Q: What does r²SCAN give for AlPd2Y (space group R-3m)?
A: The CIE L* is 77, the redness (a*) is 8, the b* (CIELAB color) is 13 and the CIELAB chroma is 15.

Task: estimate the r²SCAN result for InMoRh2 (space group P4/mmm).
Answer: CIE L* 82, redness (a*) 1, b* (CIELAB color) 6 and CIELAB chroma 6

Q: What does r²SCAN give for BaPtZn2Sn (space group I4mm)?
A: The CIE L* is 85, the redness (a*) is -4, the b* (CIELAB color) is 8 and the CIELAB chroma is 9.

Task: estimate the r²SCAN result for AgPd9Ta2 (space group P4/mmm).
Answer: CIE L* 83, redness (a*) -1, b* (CIELAB color) 2 and CIELAB chroma 2

Q: What does r²SCAN give for AsPt8Zn2 (space group P4/mmm)?
A: The CIE L* is 85, the redness (a*) is 0.00, the b* (CIELAB color) is 1 and the CIELAB chroma is 1.

Q: What does r²SCAN give for RhBiSb (space group P21/c)?
A: The CIE L* is 79, the redness (a*) is -2, the b* (CIELAB color) is -2 and the CIELAB chroma is 2.

Task: estimate the r²SCAN result for CuLi3Mg4 (space group P4/mmm).
Answer: CIE L* 89, redness (a*) 3, b* (CIELAB color) 2 and CIELAB chroma 3

Q: What does r²SCAN give for BiIrMg2O8 (space group Cmmm)?
A: The CIE L* is 67, the redness (a*) is 3, the b* (CIELAB color) is 20 and the CIELAB chroma is 21.

Q: What does r²SCAN give for AgAl4Ba3 (space group Pmmn)?
A: The CIE L* is 76, the redness (a*) is 2, the b* (CIELAB color) is 1 and the CIELAB chroma is 2.

Task: estimate the r2SCAN+rVV10 result for LaSe3Yb (space group Cmcm).
Answer: CIE L* 55, redness (a*) 0.00, b* (CIELAB color) -2 and CIELAB chroma 2

Q: What does r2SCAN+rVV10 give for Bi5InSr2 (space group I4/mmm)?
A: The CIE L* is 89, the redness (a*) is 0.00, the b* (CIELAB color) is 3 and the CIELAB chroma is 3.

Task: estimate the r²SCAN result for Zr5BBi3 (space group P63/mcm).
Answer: CIE L* 78, redness (a*) -2, b* (CIELAB color) 6 and CIELAB chroma 6